{"compound": "ZrIn2", "space_group": "I41/amd", "method": "r2SCAN", "optical absorption per unit volume of a small spherical particle in water between 400 and 700 nm [μm²/μm³]": 12, "optical absorption per unit volume of a small spherical particle in water between 700 and 1350 nm [μm²/μm³]": 4.8}
{"compound": "rhombohedral Sn6Ni5Mg4", "space_group": "R3m", "method": "r2SCAN", "optical absorption per unit volume of a small spherical particle in water between 400 and 700 nm [μm²/μm³]": 21, "optical absorption per unit volume of a small spherical particle in water between 700 and 1350 nm [μm²/μm³]": 7.0}
{"compound": "orthorhombic Al5Ru6Nb", "space_group": "Cmmm", "method": "r2SCAN", "optical absorption per unit volume of a small spherical particle in water between 400 and 700 nm [μm²/μm³]": 9.8, "optical absorption per unit volume of a small spherical particle in water between 700 and 1350 nm [μm²/μm³]": 11}
{"compound": "Rh3Sb2As2", "space_group": "P21/c", "method": "r2SCAN", "optical absorption per unit volume of a small spherical particle in water between 400 and 700 nm [μm²/μm³]": 12, "optical absorption per unit volume of a small spherical particle in water between 700 and 1350 nm [μm²/μm³]": 4.5}